Simulation summary

Compound	Method	Interface energy E_int [J m⁻²]
AlGaAs2(001) covered by AuIn2	r²SCAN	0.73